DFT results

LuPSe4 in No. 2 by r2SCAN+rVV10 shifted to the HSE06 gap -> refractive index in the long-wavelength limit 2.56, optical dielectric constant 6.55, refractive index at 589 nm 2.79, static electronic birefringence 0.236, optical birefringence at 589 nm 0.310, direct absorption onset at α = 1 μm⁻¹ 2.38 eV
(C2H6OS)(CHBr3) in No. 9 by r2SCAN+rVV10 shifted to the HSE06 gap -> refractive index in the long-wavelength limit 1.74, optical dielectric constant 3.03, refractive index at 589 nm 1.77, static electronic birefringence 0.123, optical birefringence at 589 nm 0.139, Abbe number Vd 34